First-principles data

* Co₂FeRh₆Ti₃ (C2/m): DFT (r2SCAN) (remark: not the ground state; doubtful: it relaxed to a cell whose proportions differ from the given one's by over 8%) energy of mixing ΔE_mix (reference states: TiRh₂Co and TiRh₂Fe, both in space group P4/mmm) -3.292 meV atom⁻¹, VRH Poisson's ratio 0.327, longitudinal acoustic velocity (polycrystalline average) 5.873 km/s, S-wave velocity of the polycrystalline material 2.976 km/s, θD from the mean sound velocity 415.3 K